YNiSn (P-62m), (10-10) surface, 12.5 Å film; DFT-LDA (remark: doubtful: it includes the strain energy of another functional's geometry); surface energy γ: 1.6 J/m²